Computed values

| formula | space group | system | method | result |
|---|---|---|---|---|
| tetragonal Cu2Zr2Si2AsP | P4mm | Fe substituting for Cu (Fe_Cu), 1 out of 8 | PBEsol | lattice constant a 3.598 Å; lattice constant c 9.391 Å; mean distance from the doped site to its 8 nearest neighbours 2.472 Å; change in volume per atom -0.419 % |
| rhombohedral ZrHf2N2 | R-3m | - | r2SCAN | lattice constant a 3.230 Å; lattice constant c 23.36 Å; density 11.24 g/cm³; mean distance to the nearest neighbour 2.275 Å |